Calculated properties

Crystal & Space group & Functional & Remark & Result \\
\hline
OSnTa$_{7}$ & I$\bar{4}$m2, #119 & r2SCAN & - & unit cell volume (Z = 2) 305.1 Å³ \\
NdNi2SbO6 & P63/m & r2SCAN+U+rVV10 & - & volume of the unit cell 706.2 Å³; number of formula units Z 6; volume per atom 11.77 Å³ \\
SeTe & P6$_{3}$/mmc, #194 & r2SCAN-L & - & unit cell volume (4 atoms) 108.1 Å³; volume per atom 27.02 Å³ \\
AgBaCuS$_{2}$ & Cmme, #67 & MACE-MPA-0 (machine-learned potential) & - & unit-cell volume 459.1 Å³; number of formula units Z 4; volume per atom 22.96 Å³ \\
InAl4N2As3 & I-4m2 & LDA & - & volume of the unit cell 344.6 Å³; number of formula units Z 2 \\
Cd$_{2}$MgSe$_{2}$Te & Cm, #8 & PET-OMat-S (machine-learned potential) & - & unit cell volume (12 atoms) 371.3 Å³; volume per atom 30.94 Å³ \\
B$_{2}$CGeHg & Pmn2$_{1}$, #31 & PET-OMat-S (machine-learned potential) & - & cell volume (10 atoms) 149.3 Å³ \\
ScGa2AlS6 & R3 & PBEsol & - & cell volume (hexagonal axes, 30 atoms) 552.7 Å³; volume per atom 18.42 Å³ \\
Co$_{5}$Si & Amm2, #38 & HISS & doubtful: the cell isn't fully relaxed & cell volume V (Z = 2) 149.6 Å³; volume per atom 12.47 Å³ \\
Ga$_{2}$Mo$_{2}$Ti & P4/mbm, #127 & r2SCAN & - & volume of the unit cell (Z = 2) 153.1 Å³; volume per atom 15.31 Å³ \\
F$_{6}$InK$_{2}$V & P$\bar{1}$, #2 & r2SCAN+U & - & conventional cell volume 171.9 Å³; number of atoms in the cell 10 \\
Fe$_{2}$NbTi & Fm$\bar{3}$m, #225 & PBEsol & - & unit cell volume 210.9 Å³; number of formula units Z 4 \\
CsNdS$_{2}$ & R$\bar{3}$m, #166 & r2SCAN & - & volume of the unit cell (hexagonal axes, Z = 3) 375.3 Å³ \\
Co2ZrSi2 & I4/mmm & SevenNet-l3i5 (machine-learned potential) & - & unit cell volume 135.8 Å³; number of formula units Z 2; volume per atom 13.58 Å³ \\
CoLi$_{3}$O$_{8}$P$_{2}$ & P2$_{1}$/m, #11 & PBE+U & - & volume of the conventional unit cell (28 atoms) 282.2 Å³ \\
AsCuMg & Pnma, #62 & r2SCAN & - & volume of the conventional unit cell 390.7 Å³; number of formula units Z 8; volume per atom 16.28 Å³ \\
MnCo3 & Pmmn & r2SCAN & - & unit-cell volume (Z = 2) 93.12 Å³; volume per atom 11.64 Å³ \\
Al$_{2}$GaInN$_{4}$ & I$\bar{4}$, #82 & PET-OMAD-S (machine-learned potential) & - & cell volume 189.0 Å³; number of formula units Z 2; volume per atom 11.81 Å³ \\
CaFe$_{2}$PSi & I4mm, #107 & rev-vdW-DF2 & - & unit-cell volume 145.3 Å³; number of atoms in the cell 10 \\
LiVCl3 & P63/mmc & r2SCAN+U+rVV10 & - & unit-cell volume (Z = 2) 289.1 Å³ \\
HfPt3Si4 & Pm & PET-OMAD-S (machine-learned potential) & - & unit cell volume 125.7 Å³; number of formula units Z 1 \\
KO$_{2}$Sc & P6$_{3}$/mmc, #194 & r2SCAN & - & unit cell volume (Z = 2) 109.0 Å³ \\
B$_{4}$Hf$_{3}$Ti & Cmmm, #65 & PBEsol & - & unit cell volume 211.6 Å³; number of formula units Z 2 \\
TiNi5P & P4/mmm & r2SCAN & - & unit cell volume (Z = 1) 80.85 Å³ \\